| compound | space group | functional | result |
|---|---|---|---|
| HfTiMoPd | P4mm | r²SCAN | unit-cell volume 67.43 Å³; number of atoms in the cell 4 |
| KAlH2F2 | P4/mbm | r²SCAN+rVV10 | unit cell volume (Z = 2) 147.7 Å³ |
| RaN2 | C2/c | r²SCAN | unit-cell volume 242.0 Å³; number of formula units Z 4 |
| GaAl5N6 | P31m | r²SCAN-L | unit-cell volume (12 atoms) 126.6 Å³ |
| PdPtNi8 | P4/m | r²SCAN | volume of the unit cell (10 atoms) 115.5 Å³ |
| TaW2Si6 | C2/m | r²SCAN | volume of the conventional unit cell 247.6 Å³; number of formula units Z 2 |
| Sc3CdAg2Sn3 | Amm2 | SevenNet-0 (machine-learned potential) | unit cell volume (Z = 2) 402.4 Å³ |
| CaY3Te3I2 | P3m1 | r²SCAN+rVV10 | unit cell volume 290.8 Å³; number of formula units Z 1 |
| ScAl2N3 | I-4m2 | r²SCAN | unit cell volume (12 atoms) 140.4 Å³; volume per atom 11.70 Å³ |
| Ho(OH)2Cl | P2_1/m | optB86b-vdW | unit cell volume (12 atoms) 139.3 Å³; volume per atom 11.61 Å³ |
| CsCuO | Cmcm | GGA-PBEsol | unit cell volume (12 atoms) 302.9 Å³ |
| 3R-MoSe2 | R3m | PET-MAD-S 1.6+D3(BJ) (machine-learned potential) | unit-cell volume (hexagonal axes, Z = 3) 185.3 Å³; volume per atom 20.59 Å³ |
| SrCoO2F | Imm2 | r²SCAN+U | volume of the unit cell 2030 Å³; number of formula units Z 32; volume per atom 12.69 Å³ |
| NbW2Mo3 | C2/m | r²SCAN | unit cell volume 192.8 Å³; number of atoms in the cell 12 |
| w-indium mononitride | - | SevenNet-0+D3(BJ) (machine-learned potential) | conventional cell volume (4 atoms) 62.88 Å³ |
| tantalum(IV) oxide | P2_1/c | SevenNet-l3i5 (machine-learned potential) | cell volume V (12 atoms) 142.8 Å³; volume per atom 11.90 Å³ |